DFT results

crystal & space group & theory & result \\
\hline
EuIn₁₁Ge₆Te₃₅I & P1 & r²SCAN+rVV10 & volume of the unit cell 2081 Å³; number of formula units Z 1 \\
Cd₅Zn₂S₇ & R3m & Stillinger-Weber (force field) & cell volume (hexagonal axes, 42 atoms) 976.1 Å³; volume per atom 23.24 Å³ \\
bixbyite In2O3 & Ia-3 & r²SCAN & cell volume V 1048 Å³; number of formula units Z 16 \\
NaTaWN₄ & P2₁ & r²SCAN & cell volume 406.3 Å³; number of atoms in the cell 28 \\
RbYW2O8 & C2/c & HSE06 & volume of the unit cell 644.2 Å³; number of atoms in the cell 48 \\
KLiSe & P4/nmm & GGA-PBEsol & volume of the conventional unit cell (Z = 2) 142.8 Å³; volume per atom 23.80 Å³ \\
SrLaPdGe2 & C2/m & r²SCAN & volume of the conventional unit cell (20 atoms) 498.6 Å³ \\
RhSn2 & I4/mcm & r²SCAN & conventional cell volume 236.4 Å³; number of formula units Z 4 \\
La₂TeS₂ & Fddd & r²SCAN & volume of the unit cell (80 atoms) 2794 Å³ \\
Ge₃C₅ & Cm & TPSS & unit cell volume 170.7 Å³; number of formula units Z 2; volume per atom 10.67 Å³ \\
Rb₂MgSnSe₄ & I4̄ & PET-OMAD-S (machine-learned potential) & unit cell volume 521.5 Å³; number of atoms in the cell 16; volume per atom 32.59 Å³ \\
L12 scandium trialuminide & - & PET-OMat (a learned potential that was trained on PBE), at its own relaxed structure and not DFT's & unit-cell volume 69.12 Å³; number of atoms in the cell 4 \\
WSO6 & P4/mmm & GGA-PBE & cell volume (8 atoms) 99.59 Å³ \\
KClO₄ (potassium perchlorate) & P6₂22 & r²SCAN & volume of the conventional unit cell (Z = 3) 356.8 Å³; volume per atom 19.82 Å³ \\
TaMo₂S₆ & Cm & r²SCAN+D3(BJ)-ATM & unit-cell volume 332.0 Å³; number of formula units Z 2 \\
Nb2N & I41/amd & PET-OMat-S (machine-learned potential) & volume of the unit cell 167.5 Å³; number of atoms in the cell 12 \\